According to SevenNet-l3i5 (machine-learned potential), CaGaC in No. 129 has a cell volume V of 108.7 Å³ and a number of atoms in the cell of 6. At the DFT-PBEsol level, Mo₂RhPt in No. 123 shows a cell volume V of 58.29 Å³ and a number of formula units Z of 1. At the DFT-PBEsol level, In2VCl5Br in I4mm shows a cell volume V (Z = 2) of 448.3 Å³ and a volume per atom of 24.90 Å³. At the DFT-r2SCAN level, NaTi₃Ru₃AlTe in No. 119 shows a cell volume V (Z = 4) of 638.6 Å³ and a volume per atom of 17.74 Å³.